Computed values

Task: estimate the r²SCAN result for tetragonal CoSi4 (space group I4/mmm).
Answer: perceptual lightness L* 78, a* value 1, CIELAB b* (+ yellow, − blue) 4 and CIELAB chroma C* 4